First-principles data

According to r2SCAN+SOC, mobile holes (h⁺) in tetragonal AgCuAl2S4 [I-42m] has a thermopower at 300 K for a doping level of 1e+18 cm⁻³ of 598 μV K⁻¹, a thermopower at 300 K for a doping level of 1e+19 cm⁻³ of 402 μV K⁻¹, a thermopower at 300 K for a doping level of 1e+20 cm⁻³ of 221 μV K⁻¹ and a thermopower at 300 K for a doping level of 1e+21 cm⁻³ of 95 μV K⁻¹.
At the r2SCAN+SOC level, mobile holes (h⁺) in orthorhombic Ba4Te3Se [Cmmm] shows a thermopower at 300 K for a doping level of 1e+18 cm⁻³ of 486 μV K⁻¹, a thermopower at 300 K for a doping level of 1e+19 cm⁻³ of 294 μV K⁻¹, a thermopower at 300 K for a doping level of 1e+20 cm⁻³ of 129 μV K⁻¹ and a thermopower at 300 K for a doping level of 1e+21 cm⁻³ of 46 μV K⁻¹.